DFT results

Formula & Space group & System & Theory & Remark & Result \\
\hline
In0.8125Al0.1875As0.25P0.75/InP on InP(001) & - & - & HSE06 with spin–orbit coupling & - & electron barrier from the first layer into the second -0.130 eV; hole barrier from the first layer into the second 0.050 eV; calculated first layer's gap 1.464 eV; calculated second layer's gap 1.384 eV \\
rhombohedral RbIn & R-3m & - & r2SCAN+rVV10 & - & barrier to sliding 0.15 meV/Å²; barrier to sliding, at the harder gap if there are two 0.15 meV/Å² \\
tetragonal RbBa$_4$Sb$_3$O & I4/mcm & absolute temperature 300 K & r2SCAN+rVV10 & - & lattice thermal conductivity (a) 1.0 W/(m K); lattice thermal conductivity (b) 1.0 W/(m K); lattice thermal conductivity (c) 1.3 W/(m K) \\
hexagonal MgZnGe & P6$_3$/mmc & - & r2SCAN+SOC & doubtful & density of states within about 0.2 eV of the Fermi level 0.108 states/eV per atom \\
tetragonal CaPdBN & P4/nmm & - & HSE06 with spin–orbit coupling & - & undoped Seebeck coefficient (a, 300 K) -35 μV/K; undoped Seebeck coefficient (a, 600 K) -22 μV/K; undoped Seebeck coefficient (a, 900 K) -14 μV/K; undoped Seebeck coefficient (c, 300 K) -83 μV/K; undoped Seebeck coefficient (c, 600 K) -130 μV/K; undoped Seebeck coefficient (c, 900 K) -173 μV/K \\
orthorhombic Nd$_3$Zn$_{11}$ & Immm & - & DFT (r2SCAN) & - & mean Bader basin volume (Nd) 20.4 Å³; mean Bader basin volume (Zn) 17.9 Å³ \\
VIr6Al5 & Immm & - & DFT (r2SCAN) & - & resistivity times mean free path along worst axis 49.9 ×10⁻¹⁶ Ω m² \\
monoclinic La$_2$HfO$_5$ & C2/c & - & r2SCAN shifted to the HSE06 gap & - & onset of direct absorption at 1 per μm 5.28 eV; calculated onset above band gap 0.42 eV; onset of direct absorption at 10 per μm 5.92 eV; direct absorption at 589 nm 0.00 per μm; efficiency of an ideal solar cell 0.5 μm thick by direct absorption 0.0 % \\
cubic CoMnCr$_4$S$_8$ & F-43m & absolute temperature 300 K & DFT (r2SCAN) & - & cubic forces at classical thermal displacements percent of harmonic 16; four phonon percent of heat carrying phonons scattering 4; tunnelling percent of conductivity 1 \\
monoclinic W$_2$TaMo$_3$ & P2/m & same cell size and shape as Ti$_2$TaMo$_3$ & DFT-PBEsol & - & phonon-limited resistivity at 300 K 4.9 μΩ cm \\
tetragonal SrAg$_2$MnS$_4$ & I-42m & - & DFT (r2SCAN) & - & field gradient Vzz (Ag) 9.69 ×10²¹ V/m²; field gradient's asymmetry (Ag) 0.00; field gradient Vzz (Sr) -1.69 ×10²¹ V/m²; field gradient's asymmetry (Sr) 0.00; quadrupole coupling size (Sr) 12.4 MHz; highest NQR line (Sr) 2.07 MHz \\
BaSi2O5 & C2/c & Cl on O's site, site 8f at 0.23 0.01 0.91 & hybrid DFT (HSE06) & - & transition level above valence band (+1/-1) 4.82 eV; transition level below conduction band (+1/-1) 1.75 eV \\